Computed values

crystal; method; unit cell volume (16 atoms) [Å³]; volume per atom [Å³]
chalcopyrite CdSnSb2; HSE06+D3; 529.6; 33.10